First-principles data

| Crystal | Space group | System | Theory | Result | measured |
|---|---|---|---|---|---|
| LaPuZn2Sb2O2 | P4mm | - | r2SCAN meta-GGA | field gradient Vzz (La) 9.86 ×10²¹ V/m²; field gradient's asymmetry (La) 0.02; quadrupole coupling size (La) 49.1 MHz; highest NQR line (La) 10.5 MHz; field gradient Vzz (Zn) 1.15 ×10²¹ V/m²; field gradient's asymmetry (Zn) 0.84 | - |
| NiNb₂O₆ | P4₂/mnm | - | r²SCAN+U | largest atomic moment 1.70 μB; magnetisation 0.00 T; lead of parallel spins over the best other order -4 meV per magnetic atom | - |
| Ti₀.₅Zr₁.₅InN | P6₃/mmc | random solid solution | r2SCAN meta-GGA | energy of formation -1.20 eV per atom | - |
| CeSiO4 | I41/amd | - | r2SCAN meta-GGA | mean phonon frequency (Ce) 163 cm-1; mean phonon frequency (Si) 568 cm-1; mean phonon frequency (O) 451 cm-1 | - |
| C₁₄H₁₀Li₂O₆ | P2₁/c | - | r²SCAN+rVV10 | energy above hull 166 meV/atom; cohesive energy 5.30 eV/atom; density 1.61 g/cm³ | - |
| Y₃ReO₇ | C222₁ | - | r²SCAN and HSE06 | elastic constant (C11) 193 GPa; elastic constant (C12) 85.0 GPa; elastic constant (C13) 106 GPa; elastic constant (C22) 302 GPa; elastic constant (C23) 123 GPa; elastic constant (C33) 310 GPa | - |
| Sc₂WC₃ | Pbam | - | r2SCAN meta-GGA | resistivity times mean free path along worst axis 46.9 ×10⁻¹⁶ Ω m² | - |
| La4Sn2O | I4/mmm | - | r2SCAN meta-GGA | largest atomic moment 0.18 μB; magnetisation 0.08 T; size of the spin polarisation at Fermi level 46 % | - |
| BiSbTeSe₂ | R3m | - | HSE06 hybrid DFT | calculated band gap 0.73 eV | BiSbTeSe2 (phase not stated): band gap 0.3 eV (single crystal, approximate, bulk gap of topological insulator) |
| BaAsSe3 | P21/c | - | r²SCAN + SOC | valence spin splitting 0.00 meV; valence spin splitting coefficient α 0.00 eV Å; conduction spin splitting 0.00 meV; conduction spin splitting coefficient α 0.00 eV Å | - |
| Hf6N | P-31m | - | r2SCAN meta-GGA | highest phonon frequency 496 cm-1; mean phonon frequency 171 cm-1; Debye temperature of the mean phonon frequency 327 K; widest phonon gap 292 cm-1; zero point energy 31.7 meV/atom; isochoric specific heat at 298 K 0.149 J/(g K) | - |
| Rb2AgCdCl5 | Cmc21 | - | HSE06 hybrid DFT | calculated band gap 3.68 eV | - |